Calculated properties

formula & space group & method & largest spin moment within a sphere [μB] & best other order less best altermagnet [meV per magnetic atom] & measured \\
\hline
CaMnO₃ & Cmcm, No. 63 & r2SCAN+U & 2.53 & -0.4 & CaMnO3 (perovskite, Pnma): ordered moment 2.7 μB (for Mn, 97% of Mn as Mn4+) \\